Computed values

1. InReO4F2 in P-1: r2SCAN+rVV10 formation energy -2.05 eV per atom